First-principles data

Compound & Case & Functional & Electron mobility averaged over all directions at 300 K [cm²/Vs] & Isotropically averaged hole mobility (T = 300 K) [cm²/Vs] \\
\hline
antifluorite Li$_{2}$Te & 4.5 GPa & PBEsol on HSE06 bands + spin-orbit coupling & 232.2 & 99.84 \\